First-principles data

Compound; Space group; Functional; Lowest optical phonon at the zone centre (negative if imaginary) [cm⁻¹]; Mean linear thermal expansion coefficient at 300 K [10⁻⁶/K]; Mean Grüneisen parameter at 300 K; Heat capacity at constant pressure at 300 K [J/(mol K)]; Entropy at 298.15 K [J/(mol K)]
Ca3SSe2; Immm; r2SCAN; 114.9; 13.40; 1.422; 143.58; 195.00